Formula & Functional & Remark & Cahill-Pohl lower limit to the thermal conductivity at room temperature [W m⁻¹ K⁻¹] & κ_min (Cahill-Pohl, high-T limit) [W m⁻¹ K⁻¹] & Longitudinal elastic wave speed [km s⁻¹] & S-wave velocity [km s⁻¹] \\
\hline
glassy Si0.7Ca0.24Ba0.06OxNy (N/(N+O) = 0.68) & r2SCAN+rVV10 & a learned potential made the glass & 1.2 & 1.5 & 7.22 & 4.00 \\
glassy As32In5Se63 & r2SCAN+rVV10 & a learned potential made the glass; its conductivities tend to be high & 0.26 & 0.26 & 2.19 & 1.14 \\
amorphous Hf75Nb25 oxide & r2SCAN+rVV10 & a learned potential made the glass & 0.93 & 1.0 & 4.80 & 2.50 \\
glassy As49Te51 & r2SCAN+rVV10 & a learned potential made the glass; its conductivities tend to be high & 0.25 & 0.26 & 2.21 & 1.19 \\
glassy Ga14Ge18Se68 & r2SCAN+rVV10 & a learned potential made the glass; its conductivities tend to be high & 0.28 & 0.28 & 2.30 & 1.26 \\
amorphous Ti72Ta28 oxide & r2SCAN+rVV10 & a learned potential made the glass & 1.0 & 1.2 & 5.27 & 2.80 \\
glassy Si0.89Al0.11OxNy (N/(N+O) = 0.85) & r2SCAN+rVV10 & a learned potential made the glass & 1.6 & 2.3 & 9.61 & 5.52 \\
glassy Hf0.58Zr0.42O2 & r2SCAN+rVV10 & a learned potential made the glass & 0.96 & 1.1 & 5.08 & 2.66 \\
glassy Zr0.57Si0.26Hf0.17O2 & r2SCAN+rVV10 & a learned potential made the glass & 1.0 & 1.2 & 5.61 & 2.99 \\
glassy Ti0.76La0.24O1.88 & r2SCAN+rVV10 & a learned potential made the glass & 1.0 & 1.2 & 5.62 & 2.92 \\
amorphous Sn64Zn25Ge11 oxide & r2SCAN+rVV10 & a learned potential made the glass & 0.97 & 1.1 & 5.14 & 2.68 \\
glassy Al0.66La0.22Y0.12O1.5 & r2SCAN+rVV10 & a learned potential made the glass & 1.1 & 1.2 & 5.93 & 3.13 \\
glassy As22In18Se60 & r2SCAN+rVV10 & a learned potential made the glass; its conductivities tend to be high & 0.30 & 0.30 & 2.47 & 1.33 \\
glassy TiO2-Ta2O5-TeO2 (28.4 mol% TeO2 and 13.6 mol% Ta2O5, balance TiO2) & r2SCAN+rVV10 & a learned potential made the glass & 0.90 & 1.0 & 4.69 & 2.59 \\
amorphous Al43Si38Zr10B9 oxynitride with 16% N & r2SCAN+rVV10 & a learned potential made the glass & 1.3 & 1.6 & 6.87 & 3.89 \\
glassy Ta2O5-TiO2-Bi2O3 (35.7 mol% Ta2O5 and 7.1 mol% Bi2O3, balance TiO2) & r2SCAN+rVV10 & a learned potential made the glass & 0.84 & 0.92 & 4.42 & 2.36 \\
glassy As5Se95 & r2SCAN+rVV10 & a learned potential made the glass; its conductivities tend to be high & 0.22 & 0.23 & 1.96 & 1.02 \\
glassy Si0.51Al0.49OxNy (N/(N+O) = 0.31) & r2SCAN+rVV10 & a learned potential made the glass & 1.4 & 1.9 & 8.03 & 4.64 \\
glassy Si0.54N0.46 (density 2.952 g/cm³) & r2SCAN+rVV10 & a learned potential made the glass & 1.5 & 2.2 & 9.69 & 5.56 \\
amorphous Ge38Sb19Se43 & r2SCAN+rVV10 & a learned potential made the glass; its conductivities tend to be high & 0.34 & 0.35 & 2.73 & 1.53 \\
amorphous Si84C16 at 2.512 g/cm³ & r2SCAN+rVV10 & a learned potential made the glass & 1.2 & 1.5 & 8.24 & 4.81 \\
glassy Al2O3-SiO2 (42.9 mol% Al2O3, balance SiO2) & r2SCAN+rVV10 & a learned potential made the glass & 1.3 & 1.6 & 6.84 & 3.99 \\
glassy C59H20O10Si11 (density 2.711 g/cm³) & r2SCAN+rVV10 & a learned potential made the glass; the glass is under strong stress & 1.9 & 3.5 & 11.2 & 6.43 \\
glassy Al0.62Hf0.38OxNy (N/(N+O) = 0.19) & r2SCAN+rVV10 & a learned potential made the glass & 1.1 & 1.3 & 5.95 & 3.16 \\